GGA-PBEsol gives rhombohedral HfSi₅C₆ (space group #146) (-1.5% biaxial strain parallel to (0001)) a lowest optical phonon frequency at Γ (imaginary shown as negative) of 125.5 1/cm, a direction-averaged optical dielectric constant of 8.747, a mean long-wavelength refractive index of 2.958 and a birefringence Δn (ne − no) of 0.091.

r²SCAN predicts that tetragonal B₂CTe (space group #122) has a lowest optical phonon frequency at Γ (imaginary shown as negative) of 179.6 1/cm.

SevenNet-0+D3(BJ) (machine-learned potential) gives PdO2F2 (space group P-1) a lowest optical phonon frequency at Γ (imaginary shown as negative) of 62.89 1/cm.

r2SCAN+rVV10 predicts that r-BN (space group #160) (under an applied pressure of 4.5 GPa) has a lowest optical phonon frequency at Γ (imaginary shown as negative) of 740.9 1/cm and a c-axis phonon thermal conductivity κph at room temperature of 30.10 W m⁻¹ K⁻¹. Experiment gives BN (hexagonal (α-BN), P63/mmc) at ambient pressure a thermal conductivity of 2.9 W/(m K) (along c).

MACE-MPA-0 (machine-learned potential) predicts that Mg3Zn3S2Se4 (space group Cm) (+2% uniaxial strain along [010], other dimensions held) has a lowest optical phonon frequency at Γ (imaginary shown as negative) of 51.87 1/cm.

r²SCAN predicts that monoclinic In₂Al₃GaAs₄P₂ (space group #8) has a lowest optical phonon frequency at Γ (imaginary shown as negative) of 42.72 1/cm.

PET-OMat-S (machine-learned potential) gives rhombohedral Ba-Ru-Cd compound BaRu₂Cd (space group #166) a lowest optical phonon frequency at Γ (imaginary shown as negative) of 39.30 1/cm.

PET-OMat-S (machine-learned potential) predicts that cubic MnRuIrGe (manganese ruthenium iridium germanide) (space group #216) has a lowest optical phonon frequency at Γ (imaginary shown as negative) of 156.8 1/cm.